Simulation summary

| Crystal | Symmetry | System | Method | Adsorption energy of H by r2SCAN [eV] | Adsorption energy of N by r2SCAN [eV] | Adsorption energy of H less that of N by r2SCAN [eV] |
|---|---|---|---|---|---|---|
| Ti-Co-Ni compound Ti<sub>2</sub>Co<sub>3</sub>Ni<sub>3</sub> | Pmmm | (112) facet, slab: large | r²SCAN | -0.84 | -1.11 | 0.27 |